DFT results

1. BaAu2 (space group No. 191), single tin impurity atom: r2SCAN (remark: it replaces Au; with a chemical potential of -0.87 eV for the replaced atom) heat of solution from its element -0.25 eV